Calculations on rhombohedral Mn₃TeO₆ (trimanganese tellurate) [R3̄] with r2SCAN yield a Λ_50 at 300 K (phonon BTE, r2SCAN) of 26.4 nm and a 4ph scattering rate Γ_4ph normalised by the total rate for heat-carrying modes at 300 K (BTE with r2SCAN force constants) of 9.8 %.

With r2SCAN+rVV10, we obtain for monoclinic Mn₅O₈ [C2/m] a Λ_50 at 300 K (phonon BTE, r2SCAN) of 50.7 nm and a 4ph scattering rate Γ_4ph normalised by the total rate for heat-carrying modes at 300 K (BTE with r2SCAN force constants) of 5.0 %.